Simulation summary

Al(SH)Se [Cm]; r2SCAN+rVV10; magnitude of the H quadrupole coupling constant: 0.141 MHz; highest NQR transition frequency for H: 0.109 MHz; principal component of the electric field gradient at the selenium site: -12.6 ×10²¹ V/m²; asymmetry parameter η of the Se EFG tensor: 0.15; principal component of the electric field gradient at the sulfur site: -14.9 ×10²¹ V/m²; asymmetry parameter η of the S EFG tensor: 0.95
Ru2CoAl2 [I4/mmm], (001) surface, 14.0 Å film; HISS (remark: doubtful); vacuum work function: 3.30 eV
Y3Sb2Se [P-3m1]; r2SCAN+rVV10; density of states at the Fermi level with spin-orbit coupling: 0.28 per eV per atom
C12H11NO3 [Pc]; r2SCAN+rVV10; electron DOS effective mass: 5.4 m0; effective conduction band density of states (300 K): 3.2e+20 per cm³; energy separation to the next conduction band: 0.00 eV; mh: 4.7 m0; mh* (DOS): 8.0 m0; Nv at room temperature: 5.7e+20 per cm³
HfRhZn11 [C2/m]; r2SCAN; formation energy per atom: -0.19 eV/atom
Ho2NiB4O10 [P21/c], at 300 K; r2SCAN+U; ω at 50% κph accumulation: 64 cm-1; ω at 90% κph accumulation: 224 cm-1
KScI4 [C2/c]; r2SCAN+rVV10; magnitude of the Sc quadrupole coupling constant: 5.17 MHz; highest NQR transition frequency for Sc: 1.09 MHz
Ca8Ga2Sn [C2/m]; r2SCAN; DOS at the Fermi level: 0.40 per eV per atom